DFT results

Formula, Space group, Case, Functional, High-frequency dielectric constant used as input to AMSET
hexaindium heptasulfide, "P21/m, no. 11", -, perturbation theory (r2SCAN), 8.8
SbAsTe3, "R3m, no. 160", "temperature: 600, bands: hse06, carriers: holes, doping: 19", perturbation theory (r2SCAN), 46.5